DFT results

| Formula | Method | Result |
|---|---|---|
| zincblende zinc monoxide | mBEEF | volume of the conventional unit cell (Z = 4) 96.76 Å³ |
| c-boron nitride | PET-OMat-S (machine-learned potential) | volume of the conventional unit cell 47.56 Å³; number of formula units Z 4; volume per atom 5.945 Å³ |